- 2H-silver aluminium oxide: HSE06@PBE calculated minimum direct energy gap 4.239 eV
- cadmium diiodide, atomically thin sheet: DFT-HSE06 calculated minimum direct energy gap 3.657 eV
- Mg₂SnBr₆, atomically thin sheet, ε_biax = +1.6% in plane: HSE03 calculated minimum direct energy gap 3.787 eV
- ordered AlP₀.₅Sb₀.₅ (#115), with the lattice vectors of Al₂PAs: DFT-PBE calculated minimum direct energy gap 0.450 eV
- half-Heusler lithium zinc phosphide: WC calculated minimum direct energy gap 1.565 eV
- tetragonal calcium dicarbide: PW91 calculated minimum direct energy gap 2.400 eV
- wurtzite InN (P63mc), -1.6% biaxial strain in the (0001) plane: HSE06+D3(BJ) calculated minimum direct energy gap 0.715 eV; vs observed: unstrained InN (P63mc): band gap = 0.7 eV (300 K, direct)
- Cd₂ZnTe₃ (#119): DFT-PBE calculated minimum direct energy gap 0.853 eV